Calculated properties

| crystal | space group | case | lab value | method | remark | result |
|---|---|---|---|---|---|---|
| potassium zirconium oxide (K2Zr2O5) | C2/m, no. 12 | - | - | TPSS | - | enthalpy of formation -2.8 eV atom⁻¹ |
| bilayer with Ca(OH)2 on top of GaSe | - | - | - | r2SCAN+rVV10 | - | interlayer binding energy 11.4 meV/Å^2; van der Waals gap 2.46 angstrom; interfacial dipole -0.107 eV |
| Zr12O23 | P1 | gap: G0W0, wavelength: 230, thickness: 500 | - | DFT-r2SCAN | - | calculated Kane energy E_P of the lowest direct interband transition 0.03 eV |
| intermetallic Sc5ZrNi6 | Cmmm, no. 65 | - | - | DFT-r2SCAN | - | average Sc Bader charge 1.49 e; average Zr Bader charge 1.39 e; average Ni Bader charge -1.48 e |
| ordered Cd0.2Zn0.8Se | I-4m2, no. 119 | point defect Se_Cd | - | DFT-HSE06 | further charges may be stable | (1+/2+) double donor level above the valence band 0.08 eV; (1+/2+) double donor level below the conduction band 2.03 eV; (0/1+) donor level above the valence band 0.41 eV; (0/1+) donor level below the conduction band 1.71 eV; (2−/0) transition level above the valence band 1.78 eV; (2−/0) transition level below the conduction band 0.33 eV |
| intermetallic FeCo3Ga4 | P4/mmm, no. 123 | - | - | DFT-r2SCAN | - | net magnetic moment μ 0.0 Bohr magnetons per atom |
| rock-salt PbSe | Fm-3m | - | zone-centre TO phonon 44.4 cm⁻¹ (rock-salt) | DFT-PBEsol | without LO-TO splitting | highest Γ-point phonon frequency 52 1/cm |
| SnSiO4 | Cmmm | -1% uniaxial strain along [001] | - | rigid-ion Morse (force field) | - | volume 10 Å³ per atom |